Mo₂₀FeSi₄₂ (P2)
functional: DFT (r2SCAN)
unit cell volume: 835.4 Å³
number of formula units Z: 1

YB₁₂ (Fm-3m)
functional: DFT-PBEsol
volume of the unit cell (Z = 4): 414.6 Å³

C54 TiGe₂
functional: DFT-PBE
unit-cell volume: 394.6 Å³
number of formula units Z: 8

CaInLaGa (F-43m)
functional: DFT-PBEsol
volume of the conventional unit cell: 428.1 Å³
number of atoms in the cell: 16
volume per atom: 26.76 Å³

NbMo₂Ga (P4₂/mmc)
functional: DFT (r2SCAN)
unit cell volume (8 atoms): 125.8 Å³
volume per atom: 15.73 Å³

GaAlNAs (Pmm2)
functional: DFT (r2SCAN)
volume of the unit cell (Z = 1): 64.16 Å³
volume per atom: 16.04 Å³

lonsdaleite (C)
functional: PBEsol+D3
cell volume: 22.40 Å³
number of atoms in the cell: 4
volume per atom: 5.601 Å³

BeZn₃S₂Se₂ (Cmm2)
functional: DFT-PBEsol
unit cell volume (Z = 2): 309.1 Å³

Li₂ThAs₂ (P-3m1)
functional: r2SCAN+SOC
volume of the unit cell (Z = 1): 111.8 Å³

NaLi3Ga4S8 (P-4)
functional: DFT-PBEsol
volume of the unit cell: 336.1 Å³
number of atoms in the cell: 16
volume per atom: 21.01 Å³

ScTiH₄ (P4/mmm)
functional: DFT (r2SCAN)
unit cell volume: 48.48 Å³
number of atoms in the cell: 6

K₂Fe(SO₄)F₂ (P-1)
functional: r2SCAN+U
volume of the unit cell (Z = 2): 322.2 Å³

tetragonal CsAgCl₂
functional: DFT (LDA)
unit cell volume: 226.0 Å³
number of formula units Z: 2

CaZnGe (P6₃/mmc)
functional: DFT-PBE
conventional cell volume (6 atoms): 132.5 Å³

BaMgSe2 (Pmmn)
functional: DFT (r2SCAN)
volume of the conventional unit cell: 231.3 Å³
number of atoms in the cell: 8

Na₃Ba₃AsSb₂ (P-62m)
functional: DFT-PBEsol
cell volume V: 295.3 Å³
number of formula units Z: 1